Simulation summary

MgCu9Sb2 in R-3m
functional: DFT (r2SCAN)
Fermi-level density of states: 0.25 per eV per atom